Calculated properties

Cd3PCl3 (space group No. 221) / r2SCAN+rVV10 / magnetic moment per atom 0.00 μ_B/atom
Mn5Si3-type Y5Si3 / r2SCAN / magnetic moment per atom 0.00 μ_B/atom
Zr5Os (space group No. 12) / r2SCAN+rVV10 / magnetic moment per atom 0.00 μ_B/atom
Ti3Tc2Ag7 (space group No. 123) / PBEsol / magnetic moment per atom 0.00 μ_B/atom
CsPbBiF6 (space group No. 63) / r2SCAN / magnetic moment per atom 0.00 μ_B/atom
KNa2TaO4 (space group P2/c) / r2SCAN / magnetic moment per atom 0.00 μ_B/atom
CsTaSe3 (space group No. 36) / r2SCAN / magnetic moment per atom 0.00 μ_B/atom
MgTe (space group No. 136) / HSEsol / magnetic moment per atom 0.00 μ_B/atom
AgRhS2 (space group P-3m1) / r2SCAN / magnetic moment per atom 0.00 μ_B/atom
Tl2SiCl6 (space group No. 164) / r2SCAN+rVV10 / magnetic moment per atom 0.00 μ_B/atom
LiAlS2 (space group No. 115) / r2SCAN / magnetic moment per atom 0.00 μ_B/atom
RbTl3IBr3 (space group No. 221) / r2SCAN+rVV10 / magnetic moment per atom 0.00 μ_B/atom
Ta2Co2In (space group No. 127) / r2SCAN / magnetic moment per atom 0.00 μ_B/atom
HgSe6Br2 (space group C2/m) / r2SCAN+rVV10 / magnetic moment per atom 0.00 μ_B/atom
ErRhIn (space group No. 189) / PBE (remark: 4f moments left out) / magnetic moment per atom 0.00 μ_B/atom
KTa(BO3)2 (space group R-3) / r2SCAN / magnetic moment per atom 0.00 μ_B/atom
Fe3Si (space group No. 225) / PBE / magnetic moment per atom 1.25 μ_B/atom [experiment: saturation moment per atom = 1.21 μB (D0_3 (AlFe3 type), 6.5 K)]
Ba3Ga2Sn2 (space group Immm) / r2SCAN / magnetic moment per atom 0.00 μ_B/atom
GaAsO4 (space group P21/c) / r2SCAN+rVV10 / magnetic moment per atom 0.00 μ_B/atom
BiCuBr (space group R-3m) / r2SCAN+rVV10 / magnetic moment per atom 0.00 μ_B/atom
CaIrSi (space group No. 129) / PBE / magnetic moment per atom 0.00 μ_B/atom
Li2CuP (space group F-43m) / r2SCAN+rVV10 / magnetic moment per atom 0.00 μ_B/atom
BaCdIn3 (space group No. 119) / r2SCAN / magnetic moment per atom 0.00 μ_B/atom
Sc2(CN2)3 (space group No. 12) / r2SCAN+D4 / magnetic moment per atom 0.00 μ_B/atom
ZnAlO(PO4) (space group No. 12) / r2SCAN / magnetic moment per atom 0.00 μ_B/atom
CsCr2F6 (space group I41/amd) / r2SCAN+U / magnetic moment per atom 0.78 μ_B/atom
K4LiIO6 (space group No. 12) / PBE / magnetic moment per atom 0.00 μ_B/atom
Cs3HgH4F (space group No. 140) / r2SCAN+rVV10 / magnetic moment per atom 0.00 μ_B/atom
LiPt2Ag2 (space group No. 166) / r2SCAN / magnetic moment per atom 0.00 μ_B/atom
Ti2Ni3Ge (space group P63/mmc) / r2SCAN / magnetic moment per atom 0.30 μ_B/atom
RbAuPo (space group No. 194) / LDA / magnetic moment per atom 0.00 μ_B/atom
wurtzite-stannite Cu2ZnGeSe4 / r2SCAN / magnetic moment per atom 0.00 μ_B/atom